According to r2SCAN meta-GGA, Ta36InSi17C18 in R3m has a magnetic moment of 0.00 μB/formula unit.
According to r2SCAN meta-GGA, NdMnSiH in P4/nmm (remark: 4f moments left out) has a net moment per formula unit of 0.00 μB.
According to r2SCAN+D4, PtIr in R3̄m has a magnetic moment per formula unit of 0.00 μB.
At the r2SCAN meta-GGA level, CsNd2CuSe4 in Cmcm (remark: 4f moments left out) shows a magnetic moment of 0.00 μB per formula unit.
According to r2SCAN meta-GGA, IrBa₂O₄ in I4/mmm has a total magnetic moment per formula unit of 0.89 μB.
According to HSE03, Ga₅Co₆Ge in Cmmm (remark: other calculations of this phase find no net moment) has a net magnetic moment of 4.77 μB/formula unit.
At the r2SCAN meta-GGA level, Ir₃Ag₅Te₆ in Cmcm shows a net magnetic moment of 0.00 μB per formula unit.
According to DFT (PBE), GaMnGe in P4/nmm (remark: doubtful; other calculations of this phase find no net moment) has a net magnetic moment of 1.87 μB/formula unit.
At the HISS level, BiGd₄SbN₄ in P4/mmm (remark: another spin order may be lower) shows a magnetic moment per formula unit of 24.29 μB.
According to AM05, CsKMnH6 in F-43m (remark: another spin order may be lower) has a total magnetic moment of 3.00 μB per formula unit.
At the r2SCAN+U level, Mo₂FeCaO₈ in Immm (remark: the magnetic order is undecided) shows a net magnetic moment of 4.00 μB/formula unit.
At the HSE06 hybrid DFT level, IrSb₂ in P2₁/c shows a total spin moment per formula unit of 0.00 μB.
According to r2SCAN+U, Mo₃O₈ in P2₁ has a magnetic moment of 0.00 μB per formula unit.
At the r2SCAN+rVV10 level, Hf₄Lu₂BaS₁₂ in P1̄ shows a magnetic moment of 0.00 μB/formula unit.
According to r2SCAN meta-GGA, LaZnPO in P4/nmm has a total magnetic moment of 0.00 μB per formula unit.
According to r2SCAN meta-GGA, Rh₆NiV in I4/mmm has a magnetic moment of 0.00 μB/formula unit.
According to BEEF-vdW, MnLaGe in P4/nmm (remark: other calculations of this phase find no net moment) has a magnetic moment per formula unit of 1.88 μB.
At the r2SCAN+rVV10 level, ZrZnCuTe₃ in C2/m shows a net magnetic moment of 0.00 μB/formula unit.
According to r2SCAN+rVV10, CsMg5H11 in P-421m has a magnetic moment per formula unit of 0.00 μB.
At the DFT (PBE) level, Be₂H₂S₃O₁₂ in C2 shows a net magnetic moment of 0.00 μB/formula unit.
At the r2SCAN meta-GGA level, InBiO₄ in P2₁/c shows a magnetic moment of 0.00 μB/formula unit.
At the r2SCAN meta-GGA level, Ta14Nb4W6GeS3 in P4mm shows a total spin moment per formula unit of 0.00 μB.
According to HSE03, FeRh₄La₂Sb₃ in P4̄m2 (remark: another spin order may be lower) has a net moment of 2.81 μB per formula unit.
At the r2SCAN meta-GGA level, Cd₂TeSe in P4̄m2 shows a magnetic moment per formula unit of 0.00 μB.